Calculations on ScAu2Al [Fm-3m] with PBEsol yield a volume of the unit cell of 275.7 Å³ and a number of atoms in the cell of 16.

With r²SCAN+rVV10, we obtain for Fr2SCl6 [Fm-3m, cubic] a volume of the unit cell of 1092 Å³ and a number of formula units Z of 4.